Ni3Sn4 (C2/m) | r2SCAN | smallest first-neighbour distance of nickel: 2.534 Å | longest center-to-vertex distance in the Ni coordination polyhedron: 2.746 Å